Calculated properties

According to r²SCAN, LiNiZrN2 in P3m1 has a net moment per formula unit of 0.00 μB.
At the r2SCAN+D4 level, GeMoSi2Te3O2F16 in C2 shows a net moment per formula unit of 0.00 μB.